First-principles data

HSE06 + spin-orbit coupling run on Ag₂TeSe₂S in Cc, p-type conduction finished: 300 K Seebeck coefficient when doped to 1e+18 carriers per cubic centimeter = 525 μV K⁻¹, 300 K Seebeck coefficient when doped to 1e+19 carriers per cubic centimeter = 330 μV K⁻¹, 300 K Seebeck coefficient when doped to 1e+20 carriers per cubic centimeter = 155 μV K⁻¹, 300 K Seebeck coefficient when doped to 1e+21 carriers per cubic centimeter = 51 μV K⁻¹
r2SCAN + spin-orbit coupling run on BaSrTiS₄ in P2₁/m, negative charge carriers (e⁻) finished: 300 K Seebeck coefficient when doped to 1e+18 carriers per cubic centimeter = -603 μV K⁻¹, 300 K Seebeck coefficient when doped to 1e+19 carriers per cubic centimeter = -405 μV K⁻¹, 300 K Seebeck coefficient when doped to 1e+20 carriers per cubic centimeter = -210 μV K⁻¹, 300 K Seebeck coefficient when doped to 1e+21 carriers per cubic centimeter = -43 μV K⁻¹
HSE06 + spin-orbit coupling run on β-sodium disulphide in P6₃/mmc, p-type conduction finished: 300 K Seebeck coefficient when doped to 1e+18 carriers per cubic centimeter = 652 μV K⁻¹, 300 K Seebeck coefficient when doped to 1e+19 carriers per cubic centimeter = 455 μV K⁻¹, 300 K Seebeck coefficient when doped to 1e+20 carriers per cubic centimeter = 270 μV K⁻¹, 300 K Seebeck coefficient when doped to 1e+21 carriers per cubic centimeter = 120 μV K⁻¹
r2SCAN + spin-orbit coupling run on Sr₂CuInO₃S in P4/nmm, negative charge carriers (e⁻) finished: 300 K Seebeck coefficient when doped to 1e+18 carriers per cubic centimeter = -326 μV K⁻¹, 300 K Seebeck coefficient when doped to 1e+19 carriers per cubic centimeter = -146 μV K⁻¹, 300 K Seebeck coefficient when doped to 1e+20 carriers per cubic centimeter = -39 μV K⁻¹
HSE06 + spin-orbit coupling run on Pd₅ZnSe in P4/mmm, p-type conduction finished: 300 K Seebeck coefficient when doped to 1e+18 carriers per cubic centimeter = 12 μV K⁻¹, 300 K Seebeck coefficient when doped to 1e+19 carriers per cubic centimeter = 12 μV K⁻¹, 300 K Seebeck coefficient when doped to 1e+20 carriers per cubic centimeter = 12 μV K⁻¹, 300 K Seebeck coefficient when doped to 1e+21 carriers per cubic centimeter = 12 μV K⁻¹
HSE06 + spin-orbit coupling run on PtCr₂O₈ in C2/m, p-type conduction finished: 300 K Seebeck coefficient when doped to 1e+18 carriers per cubic centimeter = 700 μV K⁻¹, 300 K Seebeck coefficient when doped to 1e+19 carriers per cubic centimeter = 501 μV K⁻¹, 300 K Seebeck coefficient when doped to 1e+20 carriers per cubic centimeter = 303 μV K⁻¹, 300 K Seebeck coefficient when doped to 1e+21 carriers per cubic centimeter = 113 μV K⁻¹
r2SCAN + spin-orbit coupling run on B2 IrAl, negative charge carriers (e⁻) (remark: The undoped crystal's own electrons and holes change the coefficient by 10 μV/K or more up to 10²¹ per cm³ at 300 K, up to 10²¹ at 600 K and up to 10²¹ at 900 K, and the second set's often at heavier doping and lower temperature too. Those values hang on the overlap, and on giving electrons and holes the same relaxation time. HSE06 gives these bands no gap) finished: 300 K Seebeck coefficient when doped to 1e+18 carriers per cubic centimeter = -3 μV K⁻¹, 300 K Seebeck coefficient when doped to 1e+19 carriers per cubic centimeter = -3 μV K⁻¹, 300 K Seebeck coefficient when doped to 1e+20 carriers per cubic centimeter = -3 μV K⁻¹, 300 K Seebeck coefficient when doped to 1e+21 carriers per cubic centimeter = -4 μV K⁻¹
r2SCAN + spin-orbit coupling run on C₆H₁₂Li₂O₁₂S₂ in P-1, negative charge carriers (e⁻) (remark: The electrons are so heavy that they may hop rather than move in bands, which the calculation assumes) finished: 300 K Seebeck coefficient when doped to 1e+18 carriers per cubic centimeter = -724 μV K⁻¹, 300 K Seebeck coefficient when doped to 1e+19 carriers per cubic centimeter = -525 μV K⁻¹, 300 K Seebeck coefficient when doped to 1e+20 carriers per cubic centimeter = -327 μV K⁻¹, 300 K Seebeck coefficient when doped to 1e+21 carriers per cubic centimeter = -126 μV K⁻¹